Simulation summary

## Eu2SiO4 (P21/c)
r2SCAN meta-GGA results
cell volume (Z = 4): 387.2 Å³

## BaCaTi2O6 (Pmm2)
rigid-ion Morse (force field) results
remark: doubtful
cell volume V: 121.1 Å³
number of formula units Z: 1

## trigonal BaSbAs (P3m1, No. 156)
optB88-vdW results
unit cell volume (3 atoms): 100.3 Å³
volume per atom: 33.43 Å³

## orthorhombic Na₂Bi₂S₃O (Imm2, No. 44)
MACE-MPA-0 (machine-learned potential) results
volume of the conventional unit cell: 351.4 Å³
number of formula units Z: 2